Calculated properties

ZnTe (P4_2/mnm, tetragonal); GW (G₀W₀@HSE06); calculated band gap: 2.89 eV [experiment: ZnTe (F-43m): band gap 2.26 eV (bulk)]